Computed values

We ran DFT (r2SCAN) on Zr3In [Pm-3m] and found that its logarithmic average phonon frequency ω_log in r2SCAN is 14.5 meV, its defect-free London length λ_L with the r2SCAN functional is 63 nm, its intrinsic coherence length ξ_0 is 901 nm and its λ_ep⟨(ħω)²⟩ with the r²SCAN functional is 112 meV².